Within LDA, Ga3Al3As2Sb4 in P3m1 (-0.8% biaxial strain in the (10-10) plane) is found to have a calculated band gap of 0.00 eV.